Simulation summary

According to r2SCAN, Cu2InAlS4 (I-4, tetragonal) has a powder d of 13.2 pm/V, a largest d with pump and harmonic polarised alike of 18.0 pm/V and a Miller ratio of 0.064 pm/V.

According to r2SCAN, Ag2IF·H2O (P2_1, monoclinic) has a powder d of 1.74 pm/V, a largest d with pump and harmonic polarised alike of 2.99 pm/V and a Miller ratio of 0.039 pm/V.